Computed values

Formula & Space group & Theory & Result \\
\hline
defect pyrochlore PbTcO3 & - & r2SCAN & local magnetic moment on Tc 1.46 μ_B; local magnetic moment on O 0.08 μ_B \\
CoMnSe2 & P-4m2 & r2SCAN+rVV10 & local magnetic moment on Co -2.12 μ_B; local magnetic moment on Mn 3.98 μ_B; local magnetic moment on Se -0.05 μ_B \\
Cs2K3PuO6 & C2/m & r2SCAN & local magnetic moment on Pu 1.20 μ_B \\
K3UCl6 & P21/c & r2SCAN+U & local magnetic moment on U 2.72 μ_B \\
RaCoAm2S5 & I4/mcm & r2SCAN & local magnetic moment on Co -2.32 μ_B; local magnetic moment on Am 5.93 μ_B \\
Y6RhSb2 & P-62m & r2SCAN+rVV10 & local magnetic moment on Rh 0.15 μ_B \\
YTa2Pd9 & P4/mmm & r2SCAN & local magnetic moment on Ta 0.20 μ_B \\
ScZrCoRh & F-43m & r2SCAN & local magnetic moment on Sc -0.15 μ_B; local magnetic moment on Zr -0.18 μ_B; local magnetic moment on Co 1.51 μ_B; local magnetic moment on Rh 0.32 μ_B \\